{"formula": "NaSn2As2", "sg": "R-3m", "xc": "optB86b-vdW", "magnetization M [μB per atom]": 0.00}